Calculated properties

| formula | theory | remark | effective work function [eV] |
|---|---|---|---|
| Zr3Lu on amorphous Al2O3 | DFT (r2SCAN) | a learned potential made the glass; this method failed a lab check: effective work function on HfO₂ | 3.706 |
| largely disordered BeW/amorphous HfO<sub>2</sub> | DFT (r2SCAN) | a learned potential made the glass; this method failed its lab check | 3.854 |